DFT results

| Crystal | Space group | Functional | Result |
|---|---|---|---|
| BaNiZn2 | R-3m | HSE12s+SOC | volume of the conventional unit cell (hexagonal axes, Z = 3) 279.8 Å³; volume per atom 23.32 Å³ |
| Al3GaSb4 | P-43m | r2SCAN | volume of the conventional unit cell (8 atoms) 234.6 Å³; volume per atom 29.32 Å³ |
| Ba2O3Sn | Pnma | r2SCAN | volume of the conventional unit cell 507.4 Å³; number of atoms in the cell 24; volume per atom 21.14 Å³ |
| Co3H2O12Si4 | P-1 | r2SCAN+U+rVV10 | volume of the conventional unit cell 225.3 Å³; number of atoms in the cell 21; volume per atom 10.73 Å³ |